Calculated properties

CsMoBr6 in C2/c, no. 15; r²SCAN+U+rVV10; Pugh's ductility index (B/G): 1.88; P-wave velocity VP: 2.38 km/s; transverse sound velocity: 1.33 km/s; average acoustic velocity: 1.48 km/s; Debye temperature (ΘD): 139 K; minimal lattice thermal conductivity (k_min): 0.28 W/mK
YScAgAl in F-43m, no. 216; r²SCAN (remark: metallic, and in good metals electrons carry most of the heat); Pugh's ductility index (B/G): 2.14; P-wave velocity VP: 4.95 km/s; transverse sound velocity: 2.65 km/s; average acoustic velocity: 2.96 km/s; Debye temperature (ΘD): 315 K; minimal lattice thermal conductivity (k_min): 0.73 W/mK
In4GaSn2 in R-3m, no. 166; r²SCAN (remark: metallic, and in good metals electrons carry most of the heat); Pugh's ductility index (B/G): 4.60; P-wave velocity VP: 2.91 km/s; transverse sound velocity: 1.19 km/s; average acoustic velocity: 1.35 km/s; Debye temperature (ΘD): 133 K; minimal lattice thermal conductivity (k_min): 0.32 W/mK
Sr2Ir2Sn in C2/c, no. 15; r²SCAN (remark: metallic, and in good metals electrons carry most of the heat); Pugh's ductility index (B/G): 2.16; P-wave velocity VP: 3.73 km/s; transverse sound velocity: 1.99 km/s; average acoustic velocity: 2.23 km/s; Debye temperature (ΘD): 227 K; minimal lattice thermal conductivity (k_min): 0.50 W/mK
Hf2TiPd in P4/mmm, no. 123; r²SCAN (remark: metallic, and in good metals electrons carry most of the heat); Pugh's ductility index (B/G): 2.74; P-wave velocity VP: 4.10 km/s; transverse sound velocity: 2.03 km/s; average acoustic velocity: 2.28 km/s; Debye temperature (ΘD): 255 K; minimal lattice thermal conductivity (k_min): 0.64 W/mK
La3Mg3Ir2Pd in P-62m, no. 189; r²SCAN (remark: metallic, and in good metals electrons carry most of the heat); Pugh's ductility index (B/G): 2.72; P-wave velocity VP: 3.80 km/s; transverse sound velocity: 1.89 km/s; average acoustic velocity: 2.12 km/s; Debye temperature (ΘD): 222 K; minimal lattice thermal conductivity (k_min): 0.52 W/mK
Pr2TiO5 in Pnma, no. 62; r²SCAN; Pugh's ductility index (B/G): 2.35; P-wave velocity VP: 6.12 km/s; transverse sound velocity: 3.19 km/s; average acoustic velocity: 3.56 km/s; Debye temperature (ΘD): 429 K; minimal lattice thermal conductivity (k_min): 1.1 W/mK
Ba2U2O7 in Imma, no. 74; r²SCAN+U; Pugh's ductility index (B/G): 2.09; P-wave velocity VP: 4.94 km/s; transverse sound velocity: 2.67 km/s; average acoustic velocity: 2.98 km/s; Debye temperature (ΘD): 343 K; minimal lattice thermal conductivity (k_min): 0.85 W/mK